First-principles data

[PBEsol+DMFT] Rh4Sc(110) surface (I4/m, #87), film 4.3 angstroms in thickness: electronic specific heat coefficient = 28.180 mJ/(mol K²)
[r2SCAN meta-GGA] CrIrO8Sc2 (Cmmm, #65): energy above hull (E_hull) = 123 meV per atom, atomization energy per atom = 5.76 eV per atom, Fermi-level density of states = 0.06 per eV per atom, bare electronic specific heat coefficient γ = 1.8 mJ/(mol K²), calculated density = 5.78 g/cm3, E_form (SOC) = -2.323 eV per atom
[r2SCAN+rVV10] Au4Bi4Ca (I4/m, #87): energy above hull (E_hull) = 58 meV per atom, atomization energy per atom = 3.29 eV per atom, Fermi-level density of states = 0.34 per eV per atom, bare electronic specific heat coefficient γ = 7.20 mJ/(mol K²), calculated density = 11.68 g/cm3, E_form (SOC) = -0.207 eV per atom
[r2SCAN meta-GGA] AgGa2Zn8 (C2/m, #12): energy above hull (E_hull) = 114 meV per atom, atomization energy per atom = 1.75 eV per atom, Fermi-level density of states = 0.21 per eV per atom, bare electronic specific heat coefficient γ = 5.6 mJ/(mol K²), calculated density = 7.23 g/cm3
[r2SCAN, harmonic] Bi3LuO6 (R-3, #148): ω_upper/ω_lower of the lowest phonon gap (r2SCAN, 1 if none) = 1.1, r2SCAN-calculated energy of zero-point motion = 48.8 meV per atom, r2SCAN vibrational entropy at 298 K = 289 J/(mol K)
[r2SCAN+U] Ca2MnO6Rh (P2_1/m, #11): entropy of lattice vibrations at 50 K = 6 J/(mol K), entropy of lattice vibrations at 100 K = 34 J/(mol K), entropy of lattice vibrations at 200 K = 112 J/(mol K), entropy of lattice vibrations at 298 K = 183 J/(mol K), entropy of lattice vibrations at 600 K = 336 J/(mol K), entropy of lattice vibrations at 1000 K = 458 J/(mol K)
[r2SCAN+U] Ni4TiGeO8 (F-43m): entropy of lattice vibrations at 50 K = 7 J/(mol K), entropy of lattice vibrations at 100 K = 42 J/(mol K), entropy of lattice vibrations at 200 K = 143 J/(mol K), entropy of lattice vibrations at 298 K = 237 J/(mol K), entropy of lattice vibrations at 600 K = 444 J/(mol K), entropy of lattice vibrations at 1000 K = 613 J/(mol K)
[r2SCAN+rVV10] amorphous In68Sn23Si9 oxide (remark: a learned potential made the glass): S_vib at room temperature = 2.51 k_B per atom, zero-point energy per atom = 66.6 meV per atom
[r2SCAN meta-GGA] Al2As3Ga (C222, #21): lowest q = 0 optical phonon frequency ν_opt (minus sign if imaginary) = 80.57 cm-1, directionally averaged linear coefficient of thermal expansion (CTE) at room temperature = 4.956 ppm/°C, macroscopic Grüneisen parameter at room temperature = 0.689, constant-pressure heat capacity (Cp) at room temperature = 134.52 J/(mol K), S(298.15 K) = 169.68 J/(mol K)
[r2SCAN meta-GGA] MnNb6Ru (I4/mmm, #139): energy above hull (E_hull) = 55 meV per atom, atomization energy per atom = 6.10 eV per atom, Fermi-level density of states = 0.65 per eV per atom, bare electronic specific heat coefficient γ = 12.24 mJ/(mol K²), calculated density = 8.81 g/cm3
[PBEsol+DMFT at 600 K with a fixed double counting] Al5C6Cr8GeTh2Y2 (Amm2, #38), double counting: fixed, bands: pbesol, kelvin: 600: relative DMFT spectral weight of the magnetic ions at the poorer gap edge (taken as 0 for no gap or a gap set by a wide band) = 0.00 %, electronic heat capacity coefficient by DMFT = 86 mJ/(mol K²)
[r2SCAN+rVV10] a-SiBON (22 at.% Si, 18 at.% B, 37.8 at.% O and 22.2 at.% N) (remark: a learned potential made the glass): S_vib at room temperature = 1.38 k_B per atom, zero-point energy per atom = 120 meV per atom
[r2SCAN meta-GGA] La2Pt4RhSn3 (P-4m2, #115): energy above hull (E_hull) = 112 meV per atom, atomization energy per atom = 5.42 eV per atom, Fermi-level density of states = 0.55 per eV per atom, bare electronic specific heat coefficient γ = 12.9 mJ/(mol K²), calculated density = 11.71 g/cm3, E_form (SOC) = -0.818 eV per atom
[PBEsol+DMFT] Ni2PdSc3 (P4/mmm, #123): electronic specific heat coefficient = 9.870 mJ/(mol K²)
[PBEsol+DMFT] PtV (P4/mmm, #123), (001) in-plane biaxial strain of -2%: electronic specific heat coefficient = 4.176 mJ/(mol K²)
[r2SCAN meta-GGA] Ir2MgSc3 (P4/mmm, #123): energy above hull (E_hull) = 31 meV per atom, atomization energy per atom = 5.46 eV per atom, Fermi-level density of states = 0.37 per eV per atom, bare electronic specific heat coefficient γ = 5.16 mJ/(mol K²), calculated density = 7.76 g/cm3, E_form (SOC) = -0.777 eV per atom